Calculated properties

DFT-HSE06 predicts that RhPd5 in P4/mmm, #123 (-3% biaxial strain in the (100) plane) (remark: without LO-TO splitting) has a highest-frequency Γ mode without LO–TO splitting of 244 1/cm.

DFT-r2SCAN gives K2Li14Pb3O14 in Immm, #71 (remark: without LO-TO splitting) a highest-frequency Γ mode without LO–TO splitting of 696 1/cm.